Ta4CoRu3 [#229]
functional: r2SCAN
total magnetic moment: 3.11 μB per formula unit

Fe5Rh2Pd3 [#123]
functional: PW91
remark: another spin order may be lower
total spin moment per formula unit: 17.30 μB

nickel hexafluorosilicate [#148]
functional: r2SCAN+U
net magnetic moment: 2.0 μB/formula unit

Ce3AcTe2F8 [#187]
functional: r2SCAN+U
remark: the magnetic order is undecided
magnetic moment: 3.00 μB/formula unit

LiZn6AlO8 [#31]
functional: r2SCAN+rVV10
total spin moment: 0.00 μB/formula unit

MnFe2PtNi4 [#38]
functional: WC
remark: another spin order may be lower
total spin moment: 12.23 μB per formula unit

Ni3Co2Cu [P-3m1]
functional: PBEsol+SOC
net magnetic moment: 5.08 μB/formula unit

cerium monosilicide [#62]
functional: MS0
magnetic moment: 1.26 μB/formula unit

Zn2VO4 [#227]
functional: r2SCAN
remark: another spin order may be lower
total magnetic moment: 1.00 μB/formula unit

RbGaF4 [#127]
functional: r2SCAN+rVV10
total magnetic moment: 0.00 μB per formula unit

NbCrS5 [#11]
functional: r2SCAN
total spin moment: 2.64 μB per formula unit

MnNi6GeTe [Amm2]
functional: r2SCAN+rVV10
remark: the magnetic order is undecided
magnetic moment per formula unit: 0.00 μB

FeO(SO4) [#85]
functional: r2SCAN
total spin moment per formula unit: 0.00 μB

CoPt3Ni2 [#123]
functional: PBE
remark: another spin order may be lower
total magnetic moment: 4.27 μB per formula unit

PaCI [#12]
functional: r2SCAN+rVV10
remark: the magnetic order is undecided
net moment: 0.00 μB/formula unit

V2PtSnSb2 [#63]
functional: r2SCAN
net moment: 0.00 μB/formula unit

TbPtP [#187]
functional: r2SCAN
remark: 4f moments left out
net moment: 0.00 μB/formula unit

RaMn2As2 [#139]
functional: r2SCAN+rVV10
magnetic moment per formula unit: 0.00 μB

Hf2TaNbTi4O16 [#44]
functional: PBEsol
remark: another spin order may be lower
magnetic moment: 1.88 μB per formula unit

BiCrI6 [#5]
functional: LDA
magnetic moment per formula unit: 3.00 μB

YFe2O5 [Cmc21]
functional: r2SCAN+U
magnetic moment: 0.00 μB/formula unit

Au3InSb2 [#194]
functional: r2SCAN+rVV10
magnetic moment per formula unit: 0.00 μB

CsNaAg2Te2 [#187]
functional: r2SCAN+rVV10
total magnetic moment: 0.00 μB per formula unit

AgSmSe2 [R-3m]
functional: PBEsol
remark: other calculations of this phase find no net moment
total magnetic moment: 5.01 μB per formula unit